Calculated properties

## WMoO₆ (I2₁2₁2₁)
HSE06 results
unit cell volume (32 atoms): 534.7 Å³
volume per atom: 16.71 Å³

## D022 TaNi₃
r²SCAN results
unit cell volume: 96.00 Å³
number of atoms in the cell: 8
volume per atom: 12.00 Å³

## AuInS₂ (P4₂/m)
HSE06 results
unit cell volume: 275.9 Å³
number of formula units Z: 2
volume per atom: 34.49 Å³

## Ga₄PAsSb₂ (I4̄)
MACE-MPA-0 (machine-learned potential) results
unit cell volume: 409.1 Å³
number of formula units Z: 2

## MnFePdPt (Pmm2)
PET-OMat-S (machine-learned potential) results
remark: not the ground state
unit cell volume (4 atoms): 57.66 Å³
volume per atom: 14.42 Å³

## HgZn₃O₄ (P4̄m2)
revTPSS results
unit cell volume (8 atoms): 105.8 Å³

## Fe₂N (Pnnm)
GGA-PBE results
unit cell volume: 56.58 Å³
number of atoms in the cell: 6

## IrIn2 (I4/mcm)
HSE06 results
unit cell volume: 241.9 Å³
number of formula units Z: 4